Computed values

* B2 IrZr: r²SCAN spin moment at the Ir site 0.00 μ_B